Ba₄PoS₃ (C2/m, #12) by r2SCANh → cell volume V (Z = 2) 579.0 Å³
TiU₃Sb₅ (P6₃/mcm, #193) by r2SCAN+rVV10 → cell volume V (18 atoms) 453.4 Å³
ZnMg₂S₂Te (Cmc2₁, #36) by hybrid DFT (HSE06) → cell volume V (24 atoms) 594.8 Å³, volume per atom 24.78 Å³
V5Ru2Pt3 (P21/m) by DFT (r2SCAN) → cell volume V 556.0 Å³, number of formula units Z 4, volume per atom 13.90 Å³
YCuP2 (P4/nmm) by DFT (r2SCAN) → cell volume V (Z = 2) 135.0 Å³
BaPdGe3 (I4mm) by DFT (r2SCAN) → cell volume V (Z = 2) 218.0 Å³
HgO (Pmmn, #59) by DFT (PBEsol) → cell volume V 211.3 Å³, number of atoms in the cell 12
Pt₂NbCd (P4/mmm, #123) by PET-OMAD-S (machine-learned potential) → cell volume V 65.59 Å³, number of formula units Z 1
CoRh (R3̄m, #166) by MACE-MPA-0 (machine-learned potential) → cell volume V (hexagonal axes, Z = 3) 77.76 Å³, volume per atom 12.96 Å³
Ce4Bi2O (I4/mmm) by r2SCAN+rVV10 → cell volume V 398.2 Å³, number of atoms in the cell 14, volume per atom 28.44 Å³
Mg₂Li₅N₃ (R3m, #160) by DFT (r2SCAN) → cell volume V (hexagonal axes, 30 atoms) 317.1 Å³
ordered Mg₀.₅Zn₀.₅Ag (P4/mmm, #123) by DFT (PBEsol) → cell volume V (4 atoms) 65.09 Å³, volume per atom 16.27 Å³
Ca3AgAl3Sn2 (P-62m) by WC → cell volume V 206.0 Å³, number of atoms in the cell 9
A15 Mo3Al (Pm-3n) by DFT (PBE) → cell volume V (8 atoms) 122.5 Å³
Sc6O5 (C2/m) by DFT (r2SCAN) → cell volume V 265.9 Å³, number of formula units Z 2
AgBaTeF (P4/nmm, #129) by DFT (PBEsol) → cell volume V 190.5 Å³, number of atoms in the cell 8
C₂N₂O (Pbca, #61) by rVV10 → cell volume V 580.3 Å³, number of atoms in the cell 40
Mg₃Si₂S₇ (P1, #1) by HSEsol → cell volume V 267.1 Å³, number of atoms in the cell 12
wurtzite-stannite Cu2CdGeS4 (Pmn21) by DFT (r2SCAN) → cell volume V (16 atoms) 316.3 Å³, volume per atom 19.77 Å³
InNaSe₂ (P3̄m1, #164) by MS2 → cell volume V (Z = 1) 95.85 Å³
InRh₃ (I4/mmm, #139) by DFT (r2SCAN) → cell volume V (Z = 2) 120.5 Å³, volume per atom 15.06 Å³
NbTaCs₈As₂S₆ (P1, #1) by HSE06+D3 → cell volume V (18 atoms) 625.9 Å³
LaSbS₃ (Pnma, #62) by DFT (r2SCAN) → cell volume V 475.0 Å³, number of atoms in the cell 20
W₃ReS₆Se₂ (P3m1, #156) by PBE+D3(BJ) → cell volume V (Z = 1) 215.6 Å³, volume per atom 17.97 Å³
Ga₂Fe₂SiN₅ (C2, #5) by DFT (r2SCAN) → cell volume V (Z = 2) 218.0 Å³, volume per atom 10.90 Å³
InLa₂NaTe₄ (P2/m, #10) by DFT (PBEsol) → cell volume V 277.1 Å³, number of atoms in the cell 8, volume per atom 34.63 Å³
cubic V₄GaSe₈ by DFT (PBE) → cell volume V 1073 Å³, number of atoms in the cell 52
ReO3-type ZrCaF₆ by r2SCAN+rVV10+SOC → cell volume V (Z = 4) 616.0 Å³
Au (P4₁32, #213) by DFT (r2SCAN) → cell volume V (20 atoms) 362.0 Å³
AgCuPd₆Ca₈ (Fmm2, #42) by DFT (PBEsol) → cell volume V 1473 Å³, number of atoms in the cell 64, volume per atom 23.01 Å³
Zn₂AgMg (I4/mmm, #139) by DFT (PBEsol) → cell volume V 126.0 Å³, number of atoms in the cell 8
TaZrCN (R3m, #160) by DFT (LDA) → cell volume V (hexagonal axes, 12 atoms) 135.1 Å³, volume per atom 11.26 Å³